First-principles data

r2SCAN predicts that Sc₄Pd₃Zn₂ (C2/m) has an average QTAIM charge of Sc of 1.52 e, an average QTAIM charge of Pd of -1.59 e and an average QTAIM charge of Zn of -0.65 e.

r2SCAN gives SrNi₃Ga₂ (P6/mmm) an average QTAIM charge of Sr of 1.32 e, an average QTAIM charge of Ni of -0.44 e and an average QTAIM charge of Ga of 0.00 e.